First-principles data

| formula | space group | system | theory | remark | result |
|---|---|---|---|---|---|
| Mn₃FeNi₂ | P4/mmm | +1.5% biaxial strain in the (110) plane | BLYP | doubtful: the cells may be in different spin or electronic states, so their differences needn't come from the stated change | magnetic moment 2.02 μB per atom |
| LaSc₅Ru₄ | P4/mmm | - | r²SCAN | - | mean Bader basin volume (La) 35.9 Å³; mean Bader basin volume (Sc) 11.5 Å³; mean Bader basin volume (Ru) 24.7 Å³ |
| CrTa2O5N | P1 | - | r²SCAN+U | - | magnetic moment 0.00 μB per atom |
| Y3Cu | Cmcm | - | r²SCAN | - | computed band gap 0.00 eV |
| CuGa2AsTe2 | I-4m2 | - | r²SCAN+rVV10 | - | rms displacement along one axis at 0 K (Cu) 0.050 Å; rms displacement along one axis at 0 K (Ga) 0.044 Å; rms displacement along one axis at 0 K (As) 0.041 Å; rms displacement along one axis at 0 K (Te) 0.038 Å |
| Mg₂TeSe | R3m | - | r²SCAN+rVV10 | - | bulk modulus 43 GPa |
| tungstenite (WS₂) | P6₃/mmc | sulfur divacancy (VS–VS) | r²SCAN | - | lowest energy found relative to the nearest pair (charge 0, 4.44 Å apart) 0.34 eV; lowest energy found relative to the nearest pair (charge 0, 4.74 Å apart) 0.23 eV |
| Th3P4-type La₃Te₄ | - | - | r²SCAN+rVV10 | - | mean phonon frequency (La) 86 cm-1; mean phonon frequency (Te) 98 cm-1 |
| Zn₃Ga₇ | C2/m | - | r²SCAN | - | states at the Fermi level per eV per atom of its element (Zn 3d) 0.011; states at the Fermi level per eV per atom of its element (Ga 4s) 0.12; states at the Fermi level per eV per atom of its element (Ga 4p) 0.25 |
| AgAuCr₂Se₄ | P-6m2 | - | r²SCAN and PBEsol+U | - | elastic constant (C11) 89.0 GPa; elastic constant (C12) 29.6 GPa; elastic constant (C13) 47.5 GPa; elastic constant (C33) 239 GPa; elastic constant (C44) 3.8 GPa |
| Zr₃GeO₈ | P-43m | - | rigid-ion Morse (force field) | without LO-TO splitting | highest zone-center phonon 901 cm⁻¹ |
| monoclinic ZrO₂ | - | aluminum-fluorine pair (AlZr–FO) | HSE06 | - | transition level above valence band (+1/0) 0.45 eV; transition level below conduction band (+1/0) 4.76 eV |
| Mg₃ZrCu₄ | R-3m | - | r²SCAN | - | states at the Fermi level 0.40 per eV per atom |
| Mg3Ni2Ir3B | P-62m | - | r²SCAN | - | reflectance (450 nm) 52 %; reflectance (550 nm) 54 %; reflectance (633 nm) 55 %; reflectance (650 nm) 54 % |
| ZnAlSbTe | R3m | - | r²SCAN+rVV10 | - | shear modulus 28.7 GPa; Young's modulus 73.1 GPa; Poisson ratio 0.27; density 4.95 g/cm³; hydrostatic bulk modulus 53.9 GPa; universal anisotropy index 0.57 |
| Cd₂Zn₃Se₅ | Imm2 | - | r²SCAN | - | lowest optical phonon at the zone centre (negative if imaginary) 40.13 cm⁻¹; mean lattice thermal conductivity at 300 K 6.204 W/(m K); mean lattice thermal conductivity at 300 K with a single isotope of each element 6.330 W/(m K) |
| LiRuIn₂ | Fm-3m | - | r²SCAN | - | reflectance (450 nm) 54 %; reflectance (550 nm) 52 %; reflectance (633 nm) 58 %; reflectance (650 nm) 59 % |
| InZr₃ | I4/mmm | - | HISS | - | lowest optical phonon at the zone centre (negative if imaginary) 122.2 cm⁻¹ |
| VSnS₂Se₂ | P-3m1 | +1% biaxial strain in the (0001) plane | rVV10 | - | strain normal to the (0001) plane -1.091 % |
| SrSiV₂O₈ | P-3 | - | GGA-PBEsol | doubtful | hole mass (harmonic mean over directions) 1.794 m_e |
| Ba3Mg2Au4Zn2 | P-3m1 | - | r²SCAN | - | reflectance (450 nm) 65 %; reflectance (550 nm) 61 %; reflectance (633 nm) 64 %; reflectance (650 nm) 65 % |
| glassy Al₀.₅₈Ti₀.₄₂O₁.₇₁ | - | - | r²SCAN with HSE06's shift | a learned potential made the glass | computed Tauc gap 4.22 eV; refractive index at 633 nm 2.012 |
| La₂PdSi₃ | Fmmm | - | r²SCAN | - | elastic constant (C11) 203 GPa; elastic constant (C12) 52.1 GPa; elastic constant (C13) 63.7 GPa; elastic constant (C22) 141 GPa; elastic constant (C23) 49.8 GPa; elastic constant (C33) 203 GPa |
| ZnMnSnSe₄ | Imma | - | r²SCAN | - | formation energy -0.65 eV per atom |
| GaAl₂Ge₂As₃ | R3m | - | r²SCAN | - | bulk modulus 73 GPa |
| Sc₆Ni₅Ag | Cmmm | - | r²SCAN | - | states at the Fermi level per eV per atom of its element (Sc 3d) 0.60; states at the Fermi level per eV per atom of its element (Ni 3d) 0.46; states at the Fermi level per eV per atom of its element (Ag 4d) 0.075 |
| Zn₃Sc₂O₆ | R3m | - | GGA-PBEsol | - | computed smallest direct gap 1.982 eV |
| YRhPtAu | Pmmm | - | r²SCAN | - | field gradient Vzz (Y) 0.89 ×10²¹ V/m²; field gradient Vzz (Rh) -4.20 ×10²¹ V/m²; field gradient's asymmetry (Rh) 0.30 |
| La₂Pd₂GeAs | P-6m2 | - | BEEF-vdW | - | volume 23.3 Å³ per atom |
| rock-salt SrO | - | iron at the strontium position (FeSr), in the growth that favours it most | r²SCAN with HSE06 band edges | - | formation energy with Fermi level in mid gap 1.69 eV |
| LaZnSi | I4₁md | - | GGA-PBEsol | - | formation energy -0.65 eV per atom |
| InSe | C2/m | -4.5% uniaxial strain along [001] | rVV10 | doubtful: it relaxed to a cell whose proportions differ from the given one's by over 8% | lowest optical phonon at the zone centre (negative if imaginary) 45.27 cm⁻¹ |